Computed values

r²SCAN+rVV10 gives Br₂ClInSr (P2₁/m) a b-axis hole effective mass of 4.5 m_e, a hole eff. mass (4° from a) of 5.2 m_e and a hole effective mass at 4° from the c* axis of 16 m_e.
DFT (r2SCAN) gives Cs₂H₆O₆Pb (R-3) a m* of holes parallel to the (001) plane of 8.5 m_e and a hole effective mass along [001] of 4.2 m_e.
r²SCAN+rVV10 predicts that Bi₂CdMgRb₂ (P-4m2) has a m* of holes parallel to the (001) plane of 0.28 m_e and a hole effective mass along [001] of 7.7 m_e.
r²SCAN+rVV10 predicts that C₁₈H₂₁N (P-1) has an effective mass of holes at 2° to the b-axis of 3.1 m_e, a hole eff. mass (7° from a) of 34 m_e and a hole effective mass at 6° from the c* axis of 49 m_e.
r²SCAN+U+rVV10 predicts that Cl₄LiNi (P-1) has a hole eff. mass (27° from a) of 1.5 m_e, a mh* at 3° from [011] of 3.0 m_e and a mh* at 13° from [1−11] of 7.0 m_e.
r²SCAN+rVV10 gives As₂Cu₃FrK₂ (R-3m) a m* of holes parallel to the (001) plane of 0.86 m_e and a hole effective mass along [001] of 1.4 m_e.
r²SCAN+rVV10 gives Cd₂CuGaTe₄ (I-42m) a m* of holes parallel to the (001) plane of 0.62 m_e and a hole effective mass along [001] of 0.62 m_e.
r²SCAN+rVV10 gives CdCl₅CsK₂ (Immm) a b-axis hole effective mass of 0.67 m_e and a hole effective mass along the a axis of 40 m_e.
DFT (r2SCAN) predicts that CuSe₃SrTb (Cmcm) has a hole effective mass along the a axis of 0.60 m_e, a hole effective mass along [001] of 0.85 m_e and a b-axis hole effective mass of 1.8 m_e.
DFT (r2SCAN) predicts that Ag₂BaF₈Zr (P2/m) has a b-axis hole effective mass of 3.2 m_e and an effective mass of holes along c* of 15 m_e.
DFT (r2SCAN) gives BiScO4 (P2/c) a hole eff. mass (29° from a) of 2.0 m_e, a b-axis hole effective mass of 3.6 m_e and a hole effective mass at 29° from the c* axis of 5.1 m_e.
r²SCAN+rVV10 gives AuBr₇Fr₂ (I4/mmm) a m* of holes parallel to the (001) plane of 0.87 m_e and a hole effective mass along [001] of 1.1 m_e.
r²SCAN+rVV10 gives C₆H₆N₂O (P2₁/c) a hole effective mass at 15° from the c* axis of 3.3 m_e, a b-axis hole effective mass of 15 m_e and a hole eff. mass (15° from a) of 20 m_e.
r²SCAN+rVV10 predicts that C₁₈H₁₅NO₅ (Cc) has a hole effective mass along [001] of 26 m_e.
DFT (r2SCAN) gives GeNpO₅Tl (C2/c) a hole effective mass mh* at 18° from the (100) normal of 16 m_e and a b-axis hole effective mass of 30 m_e.
DFT (r2SCAN) predicts that CdCuGaS₃ (Cm) has a b-axis hole effective mass of 0.32 m_e, a hole effective mass at 2 degrees from the crystallographic c direction of 1.8 m_e and a hole effective mass mh* at 2° from the (100) normal of 44 m_e.
r²SCAN+rVV10 gives Ba2ZnS3 (Pnma) a hole effective mass along [001] of 0.92 m_e, a hole effective mass along the a axis of 1.3 m_e and a b-axis hole effective mass of 2.6 m_e.
r²SCAN+rVV10 predicts that Br₅NaNp (C2/c) has a hole eff. mass (3° from a) of 7.1 m_e, a b-axis hole effective mass of 8.1 m_e and a hole effective mass at 3° from the c* axis of 32 m_e.
r²SCAN+rVV10 gives HIrS₂ (R3m) a m* of holes parallel to the (001) plane of 0.89 m_e and a hole effective mass along [001] of 1.4 m_e.
DFT (r2SCAN) predicts that AgCd2(BO3)2 (P-1) has a hole eff. mass (24° from a) of 5.2 m_e, an effective mass of holes at 3° to the b-axis of 9.3 m_e and a hole effective mass at 3° from the c* axis of 28 m_e.
r²SCAN+rVV10 gives Ba₂Bi₂Ca₂S (I4/mmm) a m* of holes parallel to the (001) plane of 0.35 m_e and a hole effective mass along [001] of 0.60 m_e.
DFT (r2SCAN) gives AgNa₂S₄U (P2/m) a hole eff. mass (2° from a) of 0.49 m_e, a b-axis hole effective mass of 0.91 m_e and a hole effective mass at 2° from the c* axis of 6.3 m_e.
DFT (r2SCAN) gives Cs₃F₉Hg₂Pb (P-3m1) a m* of holes parallel to the (001) plane of 0.80 m_e and a hole effective mass along [001] of 0.84 m_e.
DFT (r2SCAN) gives CsH₅HgRb₂ (I4/mcm) a m* of holes parallel to the (001) plane of 1.7 m_e and a hole effective mass along [001] of 0.67 m_e.